DFT results

Crystal	Symmetry	Theory	Result
Li4RhCuSn2	P-4m2, tetragonal	r2SCAN	states at Fermi level with spin-orbit coupling 0.34 per eV per atom
ZrTa2Ga2	P4/mbm, tetragonal	r2SCAN	states at Fermi level with spin-orbit coupling 0.54 per eV per atom
Th2NiB10	Pbam, orthorhombic	r2SCAN	states at Fermi level with spin-orbit coupling 0.27 per eV per atom
La5Sn2Se2	Cmce	r2SCAN+rVV10	states at Fermi level with spin-orbit coupling 0.65 per eV per atom
Y3RhIr2In3	P-62m, hexagonal	r2SCAN	states at Fermi level with spin-orbit coupling 0.60 per eV per atom
ScTiSnC	P6_3mc, hexagonal	r2SCAN	states at Fermi level with spin-orbit coupling 0.29 per eV per atom
TlPbCo2Cl8	R-3	r2SCAN+U+rVV10	states at Fermi level with spin-orbit coupling 0.33 per eV per atom
Ti6IrN4	Cmcm	r2SCAN	states at Fermi level with spin-orbit coupling 0.50 per eV per atom; cohesive energy with spin-orbit coupling 6.50 eV/atom
Sc4Pt2Ga5	P2/m, monoclinic	r2SCAN	states at Fermi level with spin-orbit coupling 0.48 per eV per atom
Ba8Ag5Au	I-4, tetragonal	r2SCAN	states at Fermi level with spin-orbit coupling 0.94 per eV per atom
La3Ni4Sb4	Immm, orthorhombic	r2SCAN	states at Fermi level with spin-orbit coupling 0.44 per eV per atom
Hf6MoAl	I4/mmm, tetragonal	r2SCAN	states at Fermi level with spin-orbit coupling 0.75 per eV per atom